{"formula": "LiLaSe2", "sg": "P2_1/c, monoclinic", "xc": "r2SCAN meta-GGA", "shear modulus [GPa]": 28, "Young's modulus [GPa]": 71}
{"formula": "BiPd2F8", "sg": "C2/m, monoclinic", "xc": "r2SCAN+rVV10", "shear modulus [GPa]": 16.3, "Young's modulus [GPa]": 43.9, "Poisson ratio": 0.35, "density [g/cm³]": 6.01, "hydrostatic bulk modulus [GPa]": 36.5, "universal anisotropy index": 4.0}
{"formula": "ScTe5", "sg": "Cmcm, orthorhombic", "xc": "r2SCAN+rVV10", "shear modulus [GPa]": 11.9, "Young's modulus [GPa]": 30.7, "Poisson ratio": 0.28, "density [g/cm³]": 5.63, "hydrostatic bulk modulus [GPa]": 21.1, "universal anisotropy index": 4.6}
{"formula": "Zn7Al3", "sg": "C2/m, monoclinic", "xc": "r2SCAN meta-GGA", "shear modulus [GPa]": 19.5, "Young's modulus [GPa]": 54.5, "Poisson ratio": 0.40, "density [g/cm³]": 5.98, "hydrostatic bulk modulus [GPa]": 88.0, "universal anisotropy index": 8.1}
{"formula": "Zn2ZrO4", "sg": "P4322", "xc": "r2SCAN meta-GGA", "shear modulus [GPa]": 57, "Young's modulus [GPa]": 152}
{"formula": "Cr2ZrO8", "sg": "P-3m1, trigonal", "xc": "r2SCAN meta-GGA", "shear modulus [GPa]": 22, "Young's modulus [GPa]": 52}
{"formula": "ThAu2In", "sg": "Fm-3m", "xc": "r2SCAN meta-GGA", "shear modulus [GPa]": 21.4, "Young's modulus [GPa]": 60.3, "Poisson ratio": 0.41, "density [g/cm³]": 13.5, "hydrostatic bulk modulus [GPa]": 111, "universal anisotropy index": 0.01}
{"formula": "Y3RuO7", "sg": "C222_1, orthorhombic", "xc": "r2SCAN meta-GGA", "shear modulus [GPa]": 83, "Young's modulus [GPa]": 211}